Calculated properties

NaBaCe2(CO3)4F [P63/mmc]; r2SCAN+U; VB1–VB2 splitting in the spin channel of the VBM: 0.00 eV; E_VBM − E_VBM(opposite spin): 1.75 eV